Simulation summary

Formula & Symmetry & Case & Functional & Result \\
\hline
PbZr$_{0.5}$Hf$_{0.5}$O$_{3}$ & Pbam & random solid solution & HSE & calculated band gap with spin-orbit coupling 3.53 eV; calculated gap bowing 0.00 eV \\
Mg$_{6}$Rh$_{2}$Au & P$\bar{3}$m1 & - & r²SCAN & calculated band gap with spin-orbit coupling 0.00 eV \\
Rh$_{3}$Bi$_{2}$As$_{2}$ & P2$_{1}$/c & - & r²SCAN & calculated band gap with spin-orbit coupling 0.00 eV \\
BiSn$_{4}$TeSe$_{2}$ & P2/m & - & r2SCAN+rVV10 & calculated band gap with spin-orbit coupling 0.00 eV \\
Sr$_{3}$In$_{2}$Sn$_{2}$ & Immm & - & r²SCAN & calculated band gap with spin-orbit coupling 0.00 eV \\
ScHf5N6 & C2/m & - & r²SCAN & calculated band gap with spin-orbit coupling 0.00 eV \\
TaNb$_{2}$O$_{6}$ & P4$_{2}$/mnm & - & HSE & calculated band gap with spin-orbit coupling 0.00 eV \\
SnSe$_{3}$ & P2$_{1}$/m & - & HSE & calculated band gap with spin-orbit coupling 0.00 eV \\
Bi$_{2}$S$_{0.75}$Se$_{2.25}$ & Pnma & random solid solution & HSE & calculated band gap with spin-orbit coupling 1.20 eV; calculated least direct gap 1.76 eV; calculated gap bowing 0.25 eV \\
In0.75Y0.25N & P63mc & random alloy & HSE & calculated band gap with spin-orbit coupling 1.50 eV \\
CuAl$_{0.75}$In$_{0.25}$S$_{2}$ & I$\bar{4}$2d & random solid solution & HSE & calculated band gap with spin-orbit coupling 2.40 eV; calculated gap bowing 1.36 eV \\
SrPd$_{7}$Sn$_{2}$P$_{2}$ & C2/m & - & HSE & calculated band gap with spin-orbit coupling 0.00 eV \\
ZnInSnSe$_{4}$ & Imma & - & HSE & calculated band gap with spin-orbit coupling 0.00 eV \\
La$_{2}$Ir$_{5}$P$_{2}$ & P4/mmm & - & r²SCAN & calculated band gap with spin-orbit coupling 0.00 eV \\
YMgIr & P$\bar{6}$2m & - & r²SCAN & calculated band gap with spin-orbit coupling 0.00 eV \\
Hf$_{0.233}$Ti$_{0.767}$S$_{3}$ & P2$_{1}$/m & random solid solution & HSE & calculated band gap with spin-orbit coupling 1.26 eV; calculated least direct gap 1.28 eV; calculated gap bowing 0.21 eV \\